First-principles data

Compound & Space group & Method & Result \\
\hline
cubic ScIr$_{3}$B & Pm$\bar{3}$m & PBEsol+SOC & ω$_{p}$ 4.0 eV; ⟨v_F²⟩^(1/2) 0.44 ×10⁶ m/s; total DOS at the Fermi level (both spins) 0.44 per eV per atom; λ$_{e}$-ph 0.37; transport electron-phonon coupling constant 0.39; median phonon energy weighted by α_tr²F(ω)/ω 12 meV \\
Ni2HfGa & Fm-3m & PBEsol+SOC & ω$_{p}$ 4.2 eV; ⟨v_F²⟩^(1/2) 0.36 ×10⁶ m/s; Allen–Dynes logarithmically averaged phonon energy 8.6 meV; ħω̄_2 12 meV; λ⟨ω²⟩ 130 meV²; phonon energy at which the cumulative electron-phonon coupling λ(ω) reaches half its total 7.6 meV \\
tetragonal Nb$_{4}$CoP & P4/mcc & DFT (r2SCAN) & ω$_{p}$ 2.4 eV; ⟨v_F²⟩^(1/2) 0.21 ×10⁶ m/s; Allen–Dynes logarithmically averaged phonon energy 20 meV; ħω̄_2 22 meV; λ⟨ω²⟩ 280 meV²; phonon energy at which the cumulative electron-phonon coupling λ(ω) reaches half its total 19 meV \\
HoCoC2 & Amm2 & DFT (r2SCAN) & ħω_p,a 2.4 eV; ħω_p,b 2.0 eV; plasma energy along the c axis 2.1 eV \\
tetragonal BaPdIn$_{6}$ & P4/mmm & DFT (r2SCAN) & ħω_p,a 5.8 eV; plasma energy along the c axis 3.5 eV \\
Zr2IrSi2 & P4/mbm & DFT (r2SCAN) & ħω_p,a 1.7 eV; plasma energy along the c axis 3.1 eV \\
trigonal Y$_{2}$ZrN$_{3}$ & P$\bar{3}$m1 & DFT (r2SCAN) & ω$_{p}$ 4.7 eV; ⟨v_F²⟩^(1/2) 0.79 ×10⁶ m/s; total DOS at the Fermi level (both spins) 0.18 per eV per atom; λ$_{e}$-ph 0.42; transport electron-phonon coupling constant 0.51; median phonon energy weighted by α_tr²F(ω)/ω 49 meV \\
hexagonal Ba$_{4}$RhAuZn$_{2}$ & P$\bar{6}$m2 & PBEsol+SOC & ω$_{p}$ 1.8 eV; ⟨v_F²⟩^(1/2) 0.34 ×10⁶ m/s; Allen–Dynes logarithmically averaged phonon energy 7.3 meV; ħω̄_2 9.8 meV; λ⟨ω²⟩ 16 meV²; phonon energy at which the cumulative electron-phonon coupling λ(ω) reaches half its total 7.7 meV \\
tetragonal SrRh$_{2}$P$_{2}$ & I4/mmm & DFT (r2SCAN) & ħω_p,a 4.5 eV; plasma energy along the c axis 4.0 eV \\
dyscrasite (Ag$_{3}$Sb) & Pmm2 & PBEsol+SOC & ω$_{p}$ 6.3 eV; ⟨v_F²⟩^(1/2) 1.01 ×10⁶ m/s; Allen–Dynes logarithmically averaged phonon energy 6.0 meV; ħω̄_2 8.6 meV; λ⟨ω²⟩ 46 meV²; phonon energy at which the cumulative electron-phonon coupling λ(ω) reaches half its total 6.2 meV \\
hexagonal Ti$_{3}$Ir$_{2}$Ga$_{3}$ & P$\bar{6}$2m & PBEsol+SOC & ω$_{p}$ 2.1 eV; ⟨v_F²⟩^(1/2) 0.29 ×10⁶ m/s; Allen–Dynes logarithmically averaged phonon energy 18 meV; ħω̄_2 21 meV; λ⟨ω²⟩ 140 meV²; phonon energy at which the cumulative electron-phonon coupling λ(ω) reaches half its total 18 meV \\
cubic BiNiSe & P2$_{1}$3 & PBEsol+SOC & ω$_{p}$ 2.8 eV; ⟨v_F²⟩^(1/2) 0.32 ×10⁶ m/s; total DOS at the Fermi level (both spins) 0.58 per eV per atom; λ$_{e}$-ph 0.32; transport electron-phonon coupling constant 0.31; median phonon energy weighted by α_tr²F(ω)/ω 15 meV \\
L12 TaIr$_{3}$ & - & PBEsol+SOC & ω$_{p}$ 5.1 eV; ⟨v_F²⟩^(1/2) 0.65 ×10⁶ m/s; total DOS at the Fermi level (both spins) 0.34 per eV per atom; λ$_{e}$-ph 0.21; transport electron-phonon coupling constant 0.22; median phonon energy weighted by α_tr²F(ω)/ω 20 meV \\
PdPt2Zn3 & P4/mmm & PBEsol+SOC & ω$_{p}$ 6.9 eV; ⟨v_F²⟩^(1/2) 1.07 ×10⁶ m/s; Allen–Dynes logarithmically averaged phonon energy 12 meV; ħω̄_2 15 meV; λ⟨ω²⟩ 36 meV²; phonon energy at which the cumulative electron-phonon coupling λ(ω) reaches half its total 12 meV \\
tetragonal ScGe$_{2}$ & I4$_{1}$/amd & DFT (r2SCAN) & ħω_p,a 5.8 eV; plasma energy along the c axis 3.0 eV \\
tetragonal LaRh$_{2}$Sn$_{2}$ & P4/nmm & DFT (r2SCAN) & ω$_{p}$ 4.0 eV; ⟨v_F²⟩^(1/2) 0.45 ×10⁶ m/s; total DOS at the Fermi level (both spins) 0.64 per eV per atom; λ$_{e}$-ph 0.54; transport electron-phonon coupling constant 0.56; median phonon energy weighted by α_tr²F(ω)/ω 9.0 meV \\